Pd2AlSn (space group P2_1/c, No. 14), [001] axis strained uniaxially by -0.8% | BLYP | density of electronic states g(E) within roughly 0.4 eV on either side of the Fermi level 0.291 states/eV per atom
MgCu2P4 (space group Fddd) | r2SCAN + spin-orbit coupling | r²SCAN bandgap including SOC 0.24 eV